We ran DFT (r2SCAN) on BN (Fmm2, orthorhombic) and found that its powder d is 9.99 pm/V, its largest d with pump and harmonic polarised alike is 14.6 pm/V and its Miller ratio is 0.431 pm/V.

When RhYLa (P21/c, monoclinic) is calculated with DFT (r2SCAN), the unscreened plasma energy of free electrons is 2.29 eV, the least unscreened plasma energy over polarisations is 2.02 eV, the lowest plasmon is 11.01 eV, the plasmonic quality −ε1/ε2 at 633 nm is 0.21, the sunlight absorbed by an opaque piece is 46 % and the daylight through a 10 nm film is 35 %.

We ran vdW-DF3-opt2 on a (11-20)-oriented film of PtBa2 (about 9 Å thick, with Pd for the outermost Pt) and found that its work function is 2.61 eV.

We ran DFT (r2SCAN) on Sc4Ru2ZnSn (R-3m) and found that its electrons per atom (filled shells, Sn 5s) is 1.4, its band centre from the Fermi level (filled shells, Sn 5s) is -8.26 eV, its electrons per atom (filled shells, Sn 5p) is 3.2 and its band centre from the Fermi level (filled shells, Sn 5p) is -3.05 eV.